MgCrO(PO₄) (space group No. 15) / r²SCAN+U (remark: has imaginary modes; without LO-TO splitting) / maximum zone-center phonon frequency (no LO-TO splitting): 1075 cm⁻¹
FeRh₄Ge₃ (space group No. 123) / DFT-r2SCAN (remark: without LO-TO splitting) / maximum zone-center phonon frequency (no LO-TO splitting): 219 cm⁻¹
NaAg₆Sn₂ (space group No. 123) / DFT-PBEsol (remark: without LO-TO splitting) / maximum zone-center phonon frequency (no LO-TO splitting): 165 cm⁻¹
NaAlS₂ (space group No. 5), on the lattice of NaAlSe2 / DFT-PBEsol (remark: without LO-TO splitting) / maximum zone-center phonon frequency (no LO-TO splitting): 491 cm⁻¹
L21 MnCo₂Al, +0.8% biaxial strain in the (001) plane / MACE-MPA-0 (machine-learned potential) (remark: without LO-TO splitting) / maximum zone-center phonon frequency (no LO-TO splitting): 323 cm⁻¹
K₃H₂Br (space group No. 164) / PBEsol+D3(BJ)-ATM (remark: without LO-TO splitting) / maximum zone-center phonon frequency (no LO-TO splitting): 733 cm⁻¹
H₂InCl₅ (space group No. 1), on the lattice of H2GaCl5 / PET-OMAD-S+D3(BJ) (machine-learned potential) (remark: without LO-TO splitting) / maximum zone-center phonon frequency (no LO-TO splitting): 2512 cm⁻¹
IrAgCu2 (space group P4/mmm) / HISS (remark: without LO-TO splitting) / maximum zone-center phonon frequency (no LO-TO splitting): 218 cm⁻¹
CoS₆F₂ (space group No. 2) / r²SCAN+rVV10 (remark: has imaginary modes; without LO-TO splitting) / maximum zone-center phonon frequency (no LO-TO splitting): 491 cm⁻¹
ZrV₅O₃ (space group No. 157) / DFT-PBEsol (remark: without LO-TO splitting) / maximum zone-center phonon frequency (no LO-TO splitting): 570 cm⁻¹
B2 cobalt aluminide (space group No. 221) / DFT-r2SCAN (remark: without LO-TO splitting) / maximum zone-center phonon frequency (no LO-TO splitting): 346 cm⁻¹
Mg₃VO₄ (space group No. 13) / r²SCAN+U (remark: without LO-TO splitting) / maximum zone-center phonon frequency (no LO-TO splitting): 595 cm⁻¹
scandium(III) selenide (Sc₂Se₃) (space group No. 167) / DFT (LDA) (remark: without LO-TO splitting) / maximum zone-center phonon frequency (no LO-TO splitting): 302 cm⁻¹
ordered Ag₂ZnSiSe₁.₅S₂.₅ (space group No. 1), +4.5% uniaxial strain along [100] / DFT-PBEsol (remark: without LO-TO splitting) / maximum zone-center phonon frequency (no LO-TO splitting): 489 cm⁻¹
BaLa2O4 (space group Pnma) / DFT-r2SCAN (remark: without LO-TO splitting) / maximum zone-center phonon frequency (no LO-TO splitting): 538 cm⁻¹
ordered AlAs₀.₇₅Sb₀.₂₅ (space group No. 115) / PET-OMAD-S (machine-learned potential) (remark: without LO-TO splitting) / maximum zone-center phonon frequency (no LO-TO splitting): 368 cm⁻¹